Simulation summary

1T-NbS2 (P-3m1, no. 164) | rVV10 | cell volume V: 59.79 Å³ | number of formula units Z: 1
ScAu2 (I4/mmm) | r²SCAN | unit cell volume (Z = 2): 109.9 Å³
Cl2 Lu2 N1 (P-3m1, no. 164) | rev-vdW-DF2 | conventional cell volume (Z = 1): 95.05 Å³
Mn4 Pd1 (Immm, no. 71) | r²SCAN | volume of the conventional unit cell (10 atoms): 148.1 Å³
Au2 Mg1 Si2 Sr1 (P-3m1, no. 164) | TM | volume of the conventional unit cell: 118.4 Å³ | number of formula units Z: 1 | volume per atom: 19.74 Å³
TiNbMo (P3m1) | r²SCAN | unit-cell volume: 50.07 Å³ | number of formula units Z: 1 | volume per atom: 16.69 Å³
Ag1 Cl6 Ir1 Rb2 (I4/m, no. 87) | DFT-LDA | cell volume: 462.5 Å³ | number of formula units Z: 2 | volume per atom: 23.13 Å³
Ca2 Mn1 Ni1 O6 (P4/mmm, no. 123) | GGA-PBEsol | unit cell volume: 101.7 Å³ | number of formula units Z: 1 | volume per atom: 10.17 Å³
B2 Co5 Fe1 Lu2 (P4/mbm, no. 127) | r²SCAN | unit-cell volume: 234.2 Å³ | number of formula units Z: 2
K2Au4AsP (P1) | GGA-PBEsol | unit-cell volume: 743.2 Å³ | number of formula units Z: 3
Cu2 In2 S5 Zn1 (Cm, no. 8) | HSE | volume of the conventional unit cell (Z = 2): 424.8 Å³
Heusler ZrCu2In | PET-OMAD-S (machine-learned potential) | cell volume (Z = 4): 255.2 Å³